Calculated properties

Calculations on wurtz-stannite CdLi2S4Si with derived from HSE06, and from the study of doping limits (r²SCAN, against HSE06's band edges) yield an energy span from the hole-doping limit to the electron-doping limit of 1.85 eV.

With r²SCAN, we obtain for BCd2CuS4 (100) (space group No. 82) a surface formation energy of 0.8 J/m^2.

With r²SCAN, we obtain for La2Ni7P4 (space group No. 31) a partial DOS of La 5d states at EF per eV and La atom of 0.53, a partial DOS of La 4f states at EF per eV and La atom of 0.069, a partial DOS of Ni 3d states at EF per eV and Ni atom of 0.56 and a partial DOS of P 3p states at EF per eV and P atom of 0.30.

Calculations on interstitial antimony (Sb_i) in S3Sb2 (space group No. 12) (Δμ at the growth limit of lowest defect ΔHf) with r²SCAN+rVV10 with HSE06 band edges (remark: further charges may be stable) yield a formation energy with the Fermi level at midgap of 1.36 eV.

With r²SCAN, we obtain for Co4Ir3 (space group P-1) a ΔHf of 0.1 eV/atom.

With r²SCAN, we obtain for Pd13Sb2 (space group No. 2) a partial DOS of Pd 4d states at EF per eV and Pd atom of 0.54, a partial DOS of Sb 5s states at EF per eV and Sb atom of 0.14 and a partial DOS of Sb 5p states at EF per eV and Sb atom of 0.30.

With r²SCAN, we obtain for Au2GeHgS3Se (010) (space group No. 8) a surface formation energy of 0.1 J/m^2.

Calculations on B2Eu2GeO8 (100) (space group No. 60) (terminated by O over B, from the bulk band edges) with HSE06 yield a surface electron affinity (EA) of 4.8 eV.

Calculations on GeIn2Li2S6 (space group No. 9) with r²SCAN shifted to the HSE06 gap yield a refractive index nb at 589 nm of 2.28, a n (λ = 589 nm, E at 13° to a) of 2.32 and a refractive index at 589 nm at 33° to the c axis of 2.33.

With r²SCAN, we obtain for glassy Si27.6B6.9O65.5 (remark: a learned potential made the glass) a static dielectric constant of 3.72.

Calculations on Ba2K3NpO6 (space group No. 12) with r²SCAN yield an effective valence band density of states (300 K) of 8.5e+20 cm^-3, an energy offset ΔE to the next same-spin valence band of 0.48 eV and an energy separation between the spin-up and spin-down valence-band maxima of 2.09 eV.

With r²SCAN, we obtain for BPd4Sr (space group No. 191) a volume per atom of 17 Å^3/atom.

Calculations on AsO6SbSr (space group No. 149) (300 K) with r²SCAN yield an a-axis lattice thermal conductivity of 12 W/m·K, a lattice thermal conductivity along [010] of 12 W/m·K and a phonon thermal conductivity parallel to c of 5.4 W/m·K.

Calculations on cubic P2Si with r²SCAN yield a plasma energy ħω_p of 2.81 eV, a √⟨v_F²⟩ of 6.24 ×10⁵ m/s and a resistivity–mean free path product (ρλ) of 39.9 ×10⁻¹⁶ Ω m².

Calculations on BiCs2Mg2Sb (space group No. 99) with r²SCAN shifted to the HSE06 gap + SOC yield a calculated absorption onset relative to the band gap of 0.60 eV, a direct absorption onset at α = 10 μm⁻¹ of 2.22 eV, a coefficient of direct absorption for 589 nm light of 6.5 per μm and a η_max of an ideal 0.5 μm thick solar cell (direct transitions only) of 16.4 %.

With r²SCAN, we obtain for Cu2NbTi2Zn5 (space group No. 127) a bare intraband plasma frequency ħω_p of 2.20 eV, a lowest principal unscreened plasma frequency of 2.10 eV, an energy of the lowest plasmon mode of 14.66 eV, a −Re(ε)/Im(ε) at a wavelength of 633 nm of 0.10, an absorptance averaged over the solar spectrum in the opaque limit of 42 % and a luminous transmittance T_lum for a 10 nm thin film of 21 %.